At the r2SCAN with the coupling to phonons level, LuNb2B4 in #71 shows a Sommerfeld coefficient γ in r2SCAN of 4.72 mJ/(mol K²).